formula; space group; case; method; remark; (+/0) defect level above the top of the valence band [eV]; (+/0) defect level below the bottom of the conduction band [eV]
GaCdAsS; R3m; Gd dopant on a Cd site; DFT-HSE06; 4f levels left out; 1.39; 0.00